According to r2SCAN+U, CoKO$_{2}$ (space group #129) (at 300 K) has an a-axis lattice thermal conductivity of 10 W/m·K, a κ$_{lat}$ (b axis) of 10 W/m·K and a phonon thermal conductivity parallel to c of 5.5 W/m·K.

At the DFT-r2SCAN level, a (1 1 2)-oriented CuAg$_{2}$SbS$_{4}$ surface (space group #121) shows a surface energy of 0.33 J m-2.

According to DFT-r2SCAN, InTlRb$_{2}$O$_{4}$ (space group #10) (+2% biaxial strain in the (010) plane) has a calculated E$_{g}$ (direct) of 1.718 eV.

At the HSEsol level, monoclinic copper germanium sulfide shows an E$_{form}$ of -0.46 eV per atom. When Cu2GeS3 (Cc) is measured, the formation enthalpy is -213.7 kJ/mol (298 K, EMF).